First-principles data

1. Ga₄Sn₂Sr₃ [C2/m]: r2SCAN ⟨ε2^inter⟩ (800–2500 nm) 12
2. AgSe₃SrY [P2₁/m]: r2SCAN+rVV10 shifted to the HSE06 gap refractive index in the long-wavelength limit 2.53, electronic part of the relative permittivity (εel) 6.41, refractive index at a wavelength of 589 nm 2.77, long-wavelength birefringence 0.021, optical anisotropy Δn (589 nm) 0.101, lowest photon energy with direct absorption coefficient α_dir ≥ 1 μm⁻¹ 2.32 eV
3. ZrCrGe [Pnma]: r2SCAN average Bader volume of Zr 15.4 Å^3, average Bader volume of Cr 14.2 Å^3, average Bader volume of Ge 22.1 Å^3
4. MgIn8Ga6 [R-3]: r2SCAN unscreened free-carrier plasma energy ħω_p 5.73 eV, lowest-energy plasmon 11.90 eV, LSPR quality factor −ε′/ε″ (λ = 633 nm) 1.0, fraction of incident sunlight absorbed by an opaque specimen 20 %, visible light transmittance of a 10 nm film 13 %, bandwidth of hyperbolic dispersion 0.00 eV
5. LiF (100) on SrSnO₃ (010): r2SCAN+rVV10 with HSE06 band edges hole barrier from LiF into SrSnO₃ -3.00 eV, electron barrier from SrSnO₃ into LiF 5.27 eV
6. C₃Cs₂O₉Sr₂ [I2₁3]: r2SCAN ΔHf -2.2 eV atom⁻¹
7. Ir₄PtRh₄ [I4/mmm]: r2SCAN C11 583 GPa, C12 156 GPa, C13 229 GPa, C33 521 GPa, C44 221 GPa, C66 147 GPa
8. TlNiO3 [Pnma]: r2SCAN+U interband contribution to ε2 at 3 eV 4.8, interband contribution to ε2 at 5 eV 5.4